Simulation summary

CrNbSe₄ [No. 187] by rev-vdW-DF2 (remark: doubtful) -> volume of the conventional unit cell 119.4 Å³, number of atoms in the cell 6
VW [Pm-3m] by DFT (PBEsol) -> volume of the unit cell 28.32 Å³, number of formula units Z 1
BiGaF₈ [No. 2] by HSE06+D3 -> volume of the conventional unit cell (20 atoms) 285.8 Å³
fluorite-type PtSn₂ by DFT (PBEsol) -> unit cell volume 269.3 Å³, number of formula units Z 4, volume per atom 22.44 Å³
La₂Te₂S [No. 166] by r2SCAN+D3(BJ) -> unit cell volume (hexagonal axes, Z = 3) 532.5 Å³
ZnInAlO₄ [No. 160] by PET-OMat-S (machine-learned potential) -> unit-cell volume (hexagonal axes) 243.8 Å³, number of atoms in the cell 21
Pd4AgHg2 [Immm] by DFT (PBEsol) -> cell volume V (Z = 2) 226.4 Å³
RbAlH₄ [No. 141] by DFT (r2SCAN) -> cell volume V (24 atoms) 401.8 Å³, volume per atom 16.74 Å³
PbGeSi3 [R3m] by HSEsol -> volume of the unit cell (hexagonal axes, Z = 6) 706.6 Å³
AgMg2GaSe4 [Pmn21] by DFT (r2SCAN) -> volume of the unit cell (Z = 2) 410.6 Å³
ScZr₂Bi [No. 63] by DFT (PBEsol) -> unit cell volume (Z = 4) 375.5 Å³
BaZn₂Sn₂ [No. 129] by r2SCAN+rVV10 -> unit cell volume 251.3 Å³, number of atoms in the cell 10, volume per atom 25.13 Å³
Mg3Zn5O8 [Pmn21] by hybrid DFT (HSE06) -> cell volume V (32 atoms) 384.0 Å³
La₄FeRuRh₂Ge₈ [No. 8] by PET-OMat-S (machine-learned potential) -> unit cell volume (Z = 2) 656.1 Å³
BiSb₃Te₆ [No. 166] by r2SCAN+rVV10 -> unit-cell volume (hexagonal axes, 60 atoms) 2006 Å³
KYSTe [No. 160] by PET-MAD-S 1.6 (machine-learned potential) -> unit cell volume (hexagonal axes, Z = 3) 365.0 Å³, volume per atom 30.42 Å³